[r2SCAN+rVV10] ZnSn(As1−xPx)2 (x = 0.375) [I-42d], random alloy: mean nearest neighbour distances (Zn–As) = 2.45 Å, mean nearest neighbour distances (Zn–P) = 2.37 Å, mean nearest neighbour distances (Sn–As) = 2.60 Å, mean nearest neighbour distances (Sn–P) = 2.53 Å
[r2SCAN+U] Ni0.5Zn0.5CO3 [R-3c], random alloy: mean nearest neighbour distances (Ni–O) = 2.08 Å, mean nearest neighbour distances (Zn–O) = 2.10 Å